Simulation summary

1. vanadium oxydibromide (C2): r2SCAN+rVV10 density ρ 4.45 g cm⁻³, E_hull (compound itself excluded from the hull) -38 meV per atom, cohesive energy 4.33 eV atom⁻¹
2. antifluorite K2Se (Fm-3m): DFT-PBEsol bulk modulus B 17 GPa
3. LiB2H7 (Fdd2): DFT-PBE density ρ 0.48 g cm⁻³, cohesive energy 3.20 eV atom⁻¹
4. LiScAl2 (Fm-3m): DFT-PBE density ρ 2.46 g cm⁻³, cohesive energy 3.41 eV atom⁻¹, N(EF) 0.31 per eV per atom
5. Fe2MnSi (Fm-3m), double counting: fixed, kelvin: 600: PBEsol+DMFT at 600 K with a fixed double counting, paramagnetic paramagnetic DMFT band gap 0.0 eV, DMFT persistent local moment 2.7 μB, DMFT instantaneous local magnetic moment 3.06 μB
6. Cs3Mo2Br9 (P-3m1): r2SCAN+U magnetic moment 0.00 μB/atom
7. lanthanum tungsten nitride (Pna21), gap: G0W0, wavelength: 589, thickness: 500: r2SCAN with independent particles and G0W0's gap, where absorption reaches 1 per μm (remark: 0.33 eV above the gap) photon energy at which the absorption coefficient reaches 1 μm⁻¹ 1.73 eV
8. L12 Pt3In, (001) in-plane biaxial strain of -1.5%: DFT (LDA) DOS within ~0.2 eV of EF 0.705 states/eV per atom, ⟨vF⟩ 4.097 10⁵ m/s, energy difference ΔE with respect to the unstrained lattice 6.381 meV per atom, avg. in-plane stress (+ = tension) -4.363 GPa
9. HgCdO2 (Cm): DFT-r2SCAN density ρ 9.11 g cm⁻³, cohesive energy 2.64 eV atom⁻¹
10. LiCuAl2 (Cmcm): DFT-PBE mean atomic volume 15.9 A^3/atom
11. ScVOs2B2 (P-62m): DFT-r2SCAN magnetic moment 0.00 μB/atom
12. Bi5NbO8(AsO4)2 (P2): r2SCAN+rVV10 mean atomic volume 13.2 A^3/atom
13. RbAuBr2 (Pnma): r2SCAN+rVV10 bulk modulus B 14 GPa
14. Ti2Xe3F14 (P-1): r2SCAN+D4 magnetic moment 0.00 μB/atom
15. Zn3STe2 (I-4m2): PET-MAD-S 1.6+D3(BJ) (machine-learned potential) mean atomic volume 24.9 A^3/atom
16. ZnBeS2 (Pna21): DFT-PBE magnetic moment 0.00 μB/atom